Ga5P2As3 (space group R3m) by GGA-PBEsol -> cell volume (hexagonal axes) 648.9 Å³, number of formula units Z 3
HfRhCuSn (space group F-43m) by DFT-LDA -> cell volume (16 atoms) 253.6 Å³, volume per atom 15.85 Å³
LaZn2 (space group P6/mmm) by r²SCAN -> cell volume (Z = 1) 68.58 Å³
RuCrO4 (space group Pc) by PBE+U -> cell volume (12 atoms) 126.7 Å³
Ta3NbWB5 (space group Amm2) by GGA-PBE -> cell volume 447.2 Å³, number of atoms in the cell 40
cubic diamond (carbon) by WC -> cell volume 44.94 Å³, number of atoms in the cell 8
CsSbSe2 (space group P2_1/c) by rev-vdW-DF2 -> cell volume 566.4 Å³, number of atoms in the cell 16, volume per atom 35.40 Å³
NiAuCuAl (space group F-43m) by PW91 -> cell volume (16 atoms) 221.7 Å³
Cd2Zn3Te5 (space group I-4m2) by MACE-MPA-0 (machine-learned potential) -> cell volume 649.6 Å³, number of atoms in the cell 20, volume per atom 32.48 Å³
In2AsSb (space group P3m1) by PET-OMAD-S (machine-learned potential) -> cell volume 125.5 Å³, number of formula units Z 1
Na4Br3Cl (space group Pm-3m) by SOGGA -> cell volume 198.1 Å³, number of atoms in the cell 8, volume per atom 24.76 Å³
SmMn2Si2 (space group I4/mmm) by r²SCAN -> cell volume (Z = 2) 173.4 Å³
Cr3TaCN3 (space group P3m1) by MACE-MPA-0 (machine-learned potential) -> cell volume 73.47 Å³, number of atoms in the cell 8
delta′-niobium nitride by GGA-PBE -> cell volume (4 atoms) 42.99 Å³, volume per atom 10.75 Å³
LiCu5I6 (space group P3m1) by r²SCAN+D4 -> cell volume 326.4 Å³, number of atoms in the cell 12, volume per atom 27.20 Å³
DyRu2CP (space group Cmcm) by r²SCAN -> cell volume (20 atoms) 290.0 Å³
PbGeSi14C4 (space group P1) by GFN1-xTB (tight binding) -> cell volume 359.8 Å³, number of atoms in the cell 20
CaNb2CN2 (space group P-3m1) by r²SCAN -> cell volume (Z = 1) 70.98 Å³
La3Al2Tl2Sn2 (space group Cm) by TM -> cell volume 491.2 Å³, number of formula units Z 2
Ba2AgCuAs2 (space group P-6m2) by r²SCAN -> cell volume 159.7 Å³, number of formula units Z 1
hcp thulium by r²SCAN+D4 -> cell volume 60.62 Å³, number of atoms in the cell 2
PdTe2 (palladium ditelluride) (space group P-3m1) by r²SCAN+rVV10 -> cell volume (Z = 1) 73.38 Å³
Hf2Ni2SnGe (space group P-4m2) by r²SCAN+rVV10 -> cell volume 104.5 Å³, number of formula units Z 1
CsHS (cesium hydrosulfide) (space group I4/m) by SCAN0 -> cell volume (24 atoms) 620.0 Å³
Pb3VN3 (space group Cmcm) by r²SCAN -> cell volume 533.6 Å³, number of atoms in the cell 28
Pb3ZnSnS5 (space group R3m) by AM05 -> cell volume (hexagonal axes) 711.0 Å³, number of atoms in the cell 30, volume per atom 23.70 Å³
LiAg3SeS (space group P-6m2) by r²SCAN -> cell volume (12 atoms) 249.7 Å³, volume per atom 20.81 Å³
Ti4NbN4 (space group I4/m) by GGA-PBEsol -> cell volume 188.2 Å³, number of formula units Z 2
Sc6Sb3AsSe2 (space group C2/m) by PET-OMat-S (machine-learned potential) -> cell volume (Z = 2) 551.8 Å³
Ag2O (silver oxide) (space group P4_2/mmc) by GGA-PBE -> cell volume 176.5 Å³, number of atoms in the cell 12, volume per atom 14.71 Å³
SbAsTe3 (space group C2/m) by r²SCAN+rVV10 -> cell volume 629.0 Å³, number of atoms in the cell 20
Co3ZnFe8O16 (space group P-4m2) by PBE+U -> cell volume (Z = 1) 309.7 Å³